Computed values

Task: estimate the PBEsol result for Ba$_{2}$NiUO$_{6}$ [Fm$\bar{3}$m].
Answer: mean linear thermal expansion at 300 K in the full quasi-harmonic approximation by PBEsol 12.5 10⁻⁶/K and share of the positive part of the expansion at 300 K that modes with a negative Grüneisen parameter cancel, by PBEsol 0.00 %